First-principles data

copper zinc silicon selenide in Pmn2$_1$, no. 31 / r2SCAN with spin–orbit coupling (remark: The undoped crystal's own electrons and holes change the coefficient by 10 μV/K or more up to 10¹⁸ per cm³ at 900 K, and the second set's often at heavier doping and lower temperature too. Those values hang on the gap, and on giving electrons and holes the same relaxation time. r2SCAN usually makes a gap too narrow. HSE06 gives these bands a gap of 1.64 eV) / carrier concentration n = p in the undoped material at 600 K: 3e+15 cm⁻³ / carrier concentration n = p in the undoped material at 900 K: 1.2e+17 cm⁻³
PtGeSe4 in C2/m / r2SCAN with spin–orbit coupling (remark: The undoped crystal's own electrons and holes change the coefficient by 10 μV/K or more up to 10¹⁸ per cm³ at 600 K and up to 10¹⁹ at 900 K, and the second set's often at heavier doping and lower temperature too. Those values hang on the gap, and on giving electrons and holes the same relaxation time. r2SCAN usually makes a gap too narrow. HSE06 gives these bands a gap of 0.94 eV) / carrier concentration n = p in the undoped material at 600 K: 2e+17 cm⁻³ / carrier concentration n = p in the undoped material at 900 K: 3.7e+18 cm⁻³
Zr2Pd2AlSb in I-42d / HSE06 with spin–orbit coupling / carrier concentration n = p in the undoped material at 600 K: 1e+17 cm⁻³ / carrier concentration n = p in the undoped material at 900 K: 2.8e+18 cm⁻³
SrAl2H2 in P-3m1 / r2SCAN with spin–orbit coupling (remark: The undoped crystal's own electrons and holes change the coefficient by 10 μV/K or more up to 10²⁰ per cm³ at 300 K, up to 10²⁰ at 600 K and up to 10²⁰ at 900 K, and the second set's often at heavier doping and lower temperature too. Those values, of which some even have their sign reversed, hang on the overlap, and on giving electrons and holes the same relaxation time. r2SCAN can close a real gap. HSE06 gives these bands no gap) / carrier concentration n = p in the undoped material at 300 K: 1.7e+20 cm⁻³ / carrier concentration n = p in the undoped material at 600 K: 1.9e+20 cm⁻³ / carrier concentration n = p in the undoped material at 900 K: 2.2e+20 cm⁻³